Calculated properties

GaAlGeSiAs2 (P3m1) | r2SCAN+rVV10 | unit cell volume: 132.8 Å³ | number of formula units Z: 1
InGa3PAs3 (Pm) | PET-OMAD-S (machine-learned potential) | unit-cell volume: 186.4 Å³ | number of formula units Z: 1 | volume per atom: 23.31 Å³
Zr2SnC MAX phase (P63/mmc) | PBEsol | unit-cell volume (Z = 2): 140.7 Å³
C13H10N4O5 (C2) | rVV10 | volume of the conventional unit cell (64 atoms): 614.6 Å³ | volume per atom: 9.603 Å³
zinc-blende AlP | RPBE+D4 | cell volume (Z = 4): 159.4 Å³
Sm2Mn3Sb4S12 (C2/m) | rev-vdW-DF2 | unit cell volume (Z = 2): 902.2 Å³
Cr5MoSi2 (P-4m2) | BEEF-vdW | unit-cell volume (Z = 1): 96.80 Å³
FePSe (Pmn21) | PBEsol | cell volume: 85.66 Å³ | number of formula units Z: 2
TlIn2Br3 (Cmcm) | optB86b-vdW | cell volume V: 777.6 Å³ | number of formula units Z: 4
KAgC2N2 (R-3m) | PET-MAD-S 1.6 (machine-learned potential) | unit cell volume (hexagonal axes): 429.1 Å³ | number of formula units Z: 3
TiSnO4 (Cmmm) | MACE-MPA-0 (machine-learned potential) | unit cell volume (12 atoms): 139.6 Å³
Ga3InNAs3 (Amm2) | PBEsol | volume of the conventional unit cell (Z = 2): 332.4 Å³ | volume per atom: 20.78 Å³